## TiO2–PbO glass (60 mol% TiO2, 40 mol% PbO)
r2SCAN+rVV10 results
remark: a learned potential made the glass
300 K min. thermal conductivity (Cahill-Pohl): 0.65 W/(m K)
glass-limit thermal conductivity from Cahill's formula for T ≫ ΘD: 0.69 W/(m K)
longitudinal sound velocity: 3.59 km/s
transverse sound velocity: 1.90 km/s

## EuAg2Zn3 (P6/mmm, No. 191)
r2SCAN results
minimum silver–zinc bond distance d_min: 2.72 Å
minimum europium–silver bond distance d_min: 3.14 Å

## InSbTeSSe (Pm, No. 6)
PET-OMat-S+D3(BJ) (machine-learned potential) results
enthalpy of formation: -0.19 eV atom⁻¹

## Tl2Cr2O7 (P-1)
r2SCAN results
elastic constant C44: 4.7 GPa
elastic constant C55: 5.2 GPa
elastic constant C66: 9.9 GPa
elastic constant C14: -3.2 GPa
elastic constant C15: -0.6 GPa
elastic constant C16: 5.5 GPa

## Ag7Zr6F31 (R-3, No. 148)
r2SCAN results
zirconium electric field gradient (Vzz): 8.64 ×10²¹ V/m²
asymmetry parameter of the electric field gradient at Zr: 0.12
magnitude of the Zr quadrupole coupling constant: 36.8 MHz
Zr NQR frequency ν_NQR (highest line): 11.0 MHz

## BaCaGe (P4/nmm, No. 129)
r2SCAN results
elastic constant C11: 62.1 GPa
elastic constant C12: 5.5 GPa
elastic constant C13: 23.2 GPa
elastic constant C33: 57.2 GPa
elastic constant C44: 12.2 GPa
elastic constant C66: 23.9 GPa

## Nb12Zn3Sn (Pmmm)
r2SCAN results
Nb 4d projected DOS at the Fermi level (states/eV per Nb atom): 1.21
Zn 3d projected DOS at the Fermi level (states/eV per Zn atom): 0.038
Sn 5s projected DOS at the Fermi level (states/eV per Sn atom): 0.029
Sn 5p projected DOS at the Fermi level (states/eV per Sn atom): 0.33

## Fe4CoAl2 (R-3m)
r2SCAN+DMFT at 600 K with a fixed double counting results
relative change in resistivity for a tenfold reduction in the assumed scattering rate: 5 %
DMFT-calculated S²/ρ in the PM phase at 600 K: 0.6 μW/(cm K²)
electronic contribution to the thermal conductivity of the paramagnetic phase at 600 K (DMFT): 8.5 W/(m K)